Calculated properties

ScV₂O₄ (Fd-3m) by r²SCAN -> unit cell volume (56 atoms) 630.6 Å³
La₂MgRuO₆ (R-3) by r²SCAN -> volume of the conventional unit cell (hexagonal axes) 367.5 Å³, number of formula units Z 3, volume per atom 12.25 Å³